When Am2RaK2O7 (I4/mmm) is calculated with r2SCAN meta-GGA, the volume of the unit cell is 412.6 Å³ and the number of formula units Z is 2.